First-principles data

β-Ga2O3(100) with a PdCu overlayer
functional: r²SCAN with HSE06 band edges
remark: this method failed its lab check
electron barrier: 0.53 eV
hole barrier: 3.66 eV

Hf5Te4(110)/AlGaN2(100) [wurtzite (11-20)] Schottky contact
functional: r²SCAN+rVV10 with HSE06 band edges
remark: this method failed a lab check: a barrier's change between two metals on one substrate
electron barrier: 1.59 eV
hole barrier: 2.80 eV

Mo(100)–1L HfSe2 interface
functional: r²SCAN+rVV10 with HSE06 band edges
remark: this method failed a lab check: a barrier's change between two contacts, against spectra
electron barrier: 0.237 eV
hole barrier: 0.899 eV

CoGe2(110)/cubic CuI(110) Schottky contact
functional: r²SCAN+rVV10 with HSE06 band edges
remark: this method failed a lab check: a barrier's change between two metals on one substrate
electron barrier: 1.96 eV
hole barrier: 0.597 eV